We ran r2SCAN+rVV10 on Cd3ZnCl8 in R-3m and found that its unit cell volume (hexagonal axes, 36 atoms) is 856.8 Å³ and its volume per atom is 23.80 Å³. We ran DFT-PBEsol on rhombohedral barium metasilicate in No. 166 and found that its cell volume V (hexagonal axes) is 532.7 Å³ and its number of atoms in the cell is 45.